Simulation summary

| Formula | Space group | Functional | Unit-cell volume [Å³] | Number of formula units Z | Volume per atom [Å³] |
|---|---|---|---|---|---|
| zircon-type yttrium orthoarsenate | I41/amd, tetragonal | r2SCANh | 312.5 | 4 | 13.02 |